Calculated properties

At the HSE06 level, Ca3PdSb3 in C2/m shows a calculated electronic band gap of 0.0 eV.

According to r2SCAN+rVV10, Ca3SnCl8 in R-3m has a calculated electronic band gap of 3.8 eV.

At the LDA level, TaNb3As2P2 in C2 ((001) in-plane biaxial strain of +1.5%) shows a calculated electronic band gap of 0.0 eV.

At the r²SCAN level, Zr6WPt in I4/mmm (-2.4% [110] uniaxial strain, lateral dimensions fixed) shows a calculated electronic band gap of 0.0 eV.